| formula | space group | method | remark | result |
|---|---|---|---|---|
| Al5GaSb6 | C222 | DFT-r2SCAN | - | cell volume V (24 atoms) 706.7 Å³; volume per atom 29.45 Å³ |
| Bi4NO4I | C2/m | DFT-PBEsol | - | unit-cell volume 369.4 Å³; number of formula units Z 2 |
| Na4SiSe4 | Pnma | DFT-r2SCAN | - | unit cell volume 937.4 Å³; number of formula units Z 4; volume per atom 26.04 Å³ |
| Ir4Sb4Se3S | R3 | DFT-PBEsol | - | cell volume V (hexagonal axes) 696.4 Å³; number of formula units Z 3; volume per atom 19.34 Å³ |
| ZrLi4O4 | Cmcm | r2SCAN+rVV10 | - | cell volume (36 atoms) 376.6 Å³ |
| Sn3InO | Pm-3m | GAM | - | unit-cell volume 121.4 Å³; number of atoms in the cell 5 |
| CdAl2Co4Mn | Pmmm | DFT-HSE06 | doubtful: the cell isn't fully relaxed | unit cell volume (Z = 1) 112.4 Å³ |
| Al2WTi3 | P4/mmm | DFT-r2SCAN | - | unit-cell volume 96.70 Å³; number of formula units Z 1; volume per atom 16.12 Å³ |